First-principles data

## Y11Cu4Al9 (space group Cmmm)
r²SCAN results
avg. Bader charge (Y): 1.43 e
avg. Bader charge (Cu): -1.51 e
avg. Bader charge (Al): -1.08 e

## CoNi2AuN (space group P2/m)
GGA-PBEsol results
unit-cell parameter a: 3.726 Å
cell parameter along the b axis: 3.809 Å
lattice parameter c: 3.809 Å